Calculated properties

Q: What does DFT (r2SCAN) give for Ba2 F2 S2 Zn1 (P4̄m2, no. 115) (at a temperature of 300 K)?
A: The lattice thermal conductivity within one 100 nm grain (a) is 3.0 W/(m K), the lattice thermal conductivity within one 100 nm grain (b) is 3.0 W/(m K) and the lattice thermal conductivity within one 100 nm grain (c) is 1.5 W/(m K).

Task: estimate the DFT (r2SCAN) result for Ca3 O6 Rh1 Sc1 (R3̄c, no. 167) (at a temperature of 600 K).
Answer: lattice thermal conductivity within one 100 nm grain (a) 1.9 W/(m K), lattice thermal conductivity within one 100 nm grain (b) 1.9 W/(m K) and lattice thermal conductivity within one 100 nm grain (c) 3.7 W/(m K)

Q: What does r2SCAN+rVV10 give for As1 Sc3 Te3 (P6₃/m, no. 176) (at a temperature of 600 K) (remark: metallic, and in good metals electrons carry most of the heat; the lattice part leaves out scattering by electrons, so may be too high)?
A: The lattice thermal conductivity within one 100 nm grain (a) is 0.67 W/(m K), the lattice thermal conductivity within one 100 nm grain (b) is 0.67 W/(m K) and the lattice thermal conductivity within one 100 nm grain (c) is 1.9 W/(m K).

Q: What does DFT (r2SCAN) give for Al4 Cu1 In1 Se8 (C2, no. 5) (at a temperature of 300 K)?
A: The lattice thermal conductivity within one 100 nm grain (a) is 2.4 W/(m K), the lattice thermal conductivity within one 100 nm grain (b) is 2.6 W/(m K) and the lattice thermal conductivity within one 100 nm grain (c) is 2.4 W/(m K).